Computed values

Task: estimate the HSE06 result for Rb<sub>2</sub>SBr<sub>4</sub> [I4/mmm].
Answer: theoretical E<sub>g</sub> 3.1 eV

Q: What does DD-r2SCANH with spin-orbit coupling give for ZnAlAsSe [R3m]?
A: The theoretical E<sub>g</sub> is 2.6 eV.

Q: What does r²SCAN give for RhSn<sub>2</sub> [I4/mcm] (+2% biaxial strain in the (001) plane)?
A: The theoretical E<sub>g</sub> is 0.0 eV.
As measured, unstrained RhSn2 (C16, I4/mcm) has a band gap of 0 eV (a metal, no gap).

Q: What does GW (G0W0 from PBE) give for HfZr<sub>2</sub>TiO<sub>8</sub> [Pm] (+3% biaxial strain in the (001) plane)?
A: The theoretical E<sub>g</sub> is 5.5 eV.